First-principles data

When ilmenite-type CuVO3 (R-3) is calculated with r2SCAN+rVV10, the net magnetic moment per formula unit is 0.00 μB.
We ran r2SCAN+U+rVV10 on monoclinic Ag3MnBr6Cl2 (C2/m) and found that its magnetic moment is 0.00 μB/formula unit.